Computed values

* SnTiZrSe6 (space group P3m1, no. 156): r²SCAN+rVV10 cell volume V 223.3 Å³, number of atoms in the cell 9
* CdAl7 (space group P4/mmm): DFT (r2SCAN) cell volume V 134.7 Å³, number of formula units Z 1, volume per atom 16.83 Å³